We ran r²SCAN on SrMgAg₅ (I4̄m2, No. 119) (remark: without LO-TO splitting) and found that its ω_max(Γ) is 256 cm-1.
When AlVO4 (F-43m) (at 3 GPa) is calculated with PBEsol (remark: without LO-TO splitting), the ω_max(Γ) is 1079 cm-1.